Simulation summary

Crystal & Symmetry & Functional & Cell volume per atom [Å³ per atom] \\
\hline
PtPd$_5$FeCr & Amm2, #38 & DFT (r2SCAN) & 14.6 \\
Ca$_{2}$Zn(BO$_{3}$)$_{2}$ & C2/m & DFT (r2SCAN) & 10.4 \\